Calculated properties

r²SCAN+U run on AgAuMnO₄ (space group Imma) finished: Ag-site Vzz = 12.8 ×10²¹ V/m², ηQ(Ag) = 0.20, Mn-site Vzz = 8.28 ×10²¹ V/m², Mn quadrupolar coupling magnitude = 66.0 MHz, frequency of the uppermost Mn NQR line = 19.7 MHz
DFT-r2SCAN run on zircon-type neodymium vanadate finished: formation energy from the elements = -3.27 eV/atom
r²SCAN+rVV10 run on silver bismuth telluride (space group R3̄m) finished: bulk modulus K = 56 GPa
r²SCAN+U shifted to the HSE06 gap run on Bi2V3(PO4)6 (space group P1) finished: refractive index at 589 nm in a direction 15° from the a axis = 1.97, refractive index at 589 nm in a direction 42° from the b axis = 2.02, refractive index n for 589 nm light polarised at 18° to the c axis = 2.18
DFT-r2SCAN run on Ca2SiF8 (space group C2/m) finished: vibrational free energy F_vib at T = 50 K = 62 meV per atom, vibrational free energy F_vib at T = 100 K = 61 meV per atom, vibrational free energy F_vib at T = 200 K = 51 meV per atom, vibrational free energy F_vib at T = 298 K = 34 meV per atom, vibrational free energy F_vib at T = 600 K = -56 meV per atom, vibrational free energy F_vib at T = 1000 K = -231 meV per atom
DFT-r2SCAN run on Ce₂FS₃ (space group Ibam) finished: formation energy from the elements = -2.63 eV/atom
r²SCAN+rVV10 run on Ag2ZnAlSe4 (space group I-4) finished: 4d-projected electron count per Ag site in the occupied bands = 9.8, silver 4d band centre (filled states only, Fermi level at zero) = -3.36 eV, 3d-projected electron count per Zn site in the occupied bands = 10, zinc 3d band centre (filled states only, Fermi level at zero) = -6.55 eV, 3p-projected electron count per Al site in the occupied bands = 1.7, 4p-projected electron count per Se site in the occupied bands = 4.8
DFT-HSE06 run on As₂BaP (space group C2) finished: theoretical minimum direct band gap = 1.20 eV
AM05 run on Ir₃Ta (space group I4/mmm) finished: theoretical band gap Eg = 0.00 eV
derived from a search for surface states (r²SCAN) run on perovskite lanthanum lutetium oxide (remark: may differ on a face or cut of like energy) finished: semi-local surface gap normalised to the bulk value, Eg,surf/Eg,bulk = 77 %
HSE06 + spin-orbit coupling run on In2TeSe2 (space group C2/m), holes finished: maximum PF/τ at 300 K = 9.8 ×10¹⁰ W/(m K² s), maximum PF/τ at 600 K = 15 ×10¹⁰ W/(m K² s), maximum PF/τ at 900 K = 18 ×10¹⁰ W/(m K² s)
HSE06+D3 run on C10H4Cl2N2S (space group P-1), at 3 GPa finished: theoretical band gap Eg = 2.02 eV